DFT results

| Compound | Space group | Method | Result |
|---|---|---|---|
| NaCo2F6 | C2/m | r2SCAN+U shifted to the HSE06 gap | energy at which direct absorption first reaches 10 per micrometre 0.47 eV |
| GdReH9 | P6_3/mmc | r2SCAN shifted to the HSE06 gap | energy at which direct absorption first reaches 10 per micrometre 0.77 eV; ideal PCE at 0.5 μm absorber thickness (direct transitions only) 17.0 % |
| CoAl2O4 | Fd-3m | r2SCAN+U shifted to the HSE06 gap | energy at which direct absorption first reaches 10 per micrometre 5.56 eV; α_dir(589 nm) 0.00 per μm; ideal PCE at 0.5 μm absorber thickness (direct transitions only) 0.0 % |
| Na2CuP | Cmcm | r2SCAN shifted to the HSE06 gap | energy at which direct absorption first reaches 10 per micrometre 1.80 eV; ideal PCE at 0.5 μm absorber thickness (direct transitions only) 22.9 % |